When C10H15N5O2 (P-1, triclinic) is calculated with r2SCAN+rVV10, the bulk modulus is 12 GPa.
When NaCmTiO4 (P4/nmm) is calculated with r²SCAN, the electron effective mass is 0.92 m_e.
We ran RS-DDH on AlBN2 (Pmc21, orthorhombic) and found that its computed band gap is 5.9 eV.
We ran r²SCAN on CoPtCu6 (P-6m2, hexagonal) (on the lattice of CoPtNi6) and found that its density of states within about 0.2 eV of the Fermi level is 0.514 states/eV per atom, its spin polarisation near the Fermi level is -38.77 %, its shear modulus (Hill average) is 65.32 GPa, its Young's modulus (Hill average) is 179.8 GPa, its elastic constant C11 is 345.8 GPa and its elastic constant C12 is 234.4 GPa.